| Crystal | Space group | Method | Electronic specific-heat coefficient γ [mJ/(mol K²)] |
|---|---|---|---|
| P1 Rh1 Ru1 | F-43m | PBEsol+DMFT | 8.109 |